First-principles data

With DFT (r2SCAN), we obtain for NaNb8O14 in Pbam a cell volume (Z = 2) of 562.6 Å³ and a volume per atom of 12.23 Å³.
With DFT (r2SCAN), we obtain for NiPdSi in Pnma a cell volume (Z = 4) of 149.3 Å³.
With vdW-DF-cx, we obtain for iridarsenite (IrAs2) in P21/c a cell volume of 210.1 Å³, a number of formula units Z of 4 and a volume per atom of 17.51 Å³.
With LDA+U, we obtain for Nd2Ir3Pt in R-3m a cell volume (hexagonal axes, Z = 3) of 323.9 Å³ and a volume per atom of 18.00 Å³.
Calculations on MnCl2 in P-3m1 with DFT (LDA) (remark: not the ground state) yield a cell volume (Z = 1) of 61.71 Å³.
Calculations on TiHfCN in P4/mmm with DFT-PBE yield a cell volume of 44.08 Å³, a number of formula units Z of 1 and a volume per atom of 11.02 Å³.
With r²SCAN+rVV10, we obtain for AgTeBr in P41 a cell volume of 368.9 Å³, a number of atoms in the cell of 12 and a volume per atom of 30.74 Å³.
Calculations on Cs2Se in P63/mmc with PET-MAD-S 1.6 (machine-learned potential) yield a cell volume (Z = 2) of 245.7 Å³ and a volume per atom of 40.95 Å³.
With PET-OMat-S (machine-learned potential), we obtain for Mg2SeS in Pmc21 a cell volume of 199.6 Å³ and a number of formula units Z of 2.
Calculations on Cs2Rb2OI2 in I4/mmm with r²SCAN+rVV10 yield a cell volume of 584.5 Å³ and a number of formula units Z of 2.
With DFT (r2SCAN), we obtain for L12 Cu3Au a cell volume of 52.32 Å³ and a number of atoms in the cell of 4.
With DFT (r2SCAN), we obtain for rock-salt ZrSe in Fm-3m a cell volume (8 atoms) of 164.0 Å³.
Calculations on Ca3LaFe4O12 in Cm with DFT (r2SCAN) yield a cell volume of 439.2 Å³ and a number of formula units Z of 2.
With PET-OMAD-S (machine-learned potential), we obtain for FeNiB2 in Pmn21 a cell volume of 61.61 Å³ and a number of atoms in the cell of 8.
Calculations on La12Cu5AlSi3Se9S19 in P1 with rev-vdW-DF2 yield a cell volume (49 atoms) of 1124 Å³.
With DFT (r2SCAN), we obtain for Ba2Sc5Pt4Sb5S2 in I-4m2 a cell volume (Z = 2) of 879.8 Å³.
Calculations on schreibersite (Fe3P) with PET-OMat-S (machine-learned potential) yield a cell volume (32 atoms) of 356.6 Å³.
With r²SCAN+U, we obtain for Ag3MnO4 in C2/m a cell volume (16 atoms) of 201.1 Å³ and a volume per atom of 12.57 Å³.
With DFT (r2SCAN), we obtain for ordered Sn0.6Si0.1Ge0.3 in Imm2 a cell volume of 594.7 Å³ and a number of atoms in the cell of 20.
Calculations on TiNbMoSi6 in P2 with MACE-MPA-0 (machine-learned potential) yield a cell volume (Z = 1) of 126.7 Å³.
With HISS, we obtain for Cd5S2Se2Te in R3m a cell volume (hexagonal axes) of 677.9 Å³ and a number of atoms in the cell of 30.
With r²SCAN+U, we obtain for Ba7La16Cu4MgPt4O40 in P1 a cell volume (72 atoms) of 1120 Å³.
With DFT-PBE, we obtain for Zr3SiO8 in Amm2 a cell volume of 270.0 Å³ and a number of formula units Z of 2.
Calculations on LaCuTa2O7 in I-4m2 with SevenNet-l3i5 (machine-learned potential) yield a cell volume of 300.1 Å³, a number of atoms in the cell of 22 and a volume per atom of 13.64 Å³.